orthorhombic Sn3Sr4Si [Pmm2], ε_[001] = +3%, uniaxial by PBEsol -> computed band gap 0.00 eV
rhombohedral Pm6TeO12 [R-3] by HSE06 (remark: 4f levels left out) -> computed band gap 4.37 eV
alpha-cristobalite-like CO2 [P41212] by HSE06 -> computed band gap 8.96 eV
SrRh6Se8 [R-3] by HSE06 -> computed band gap 0.00 eV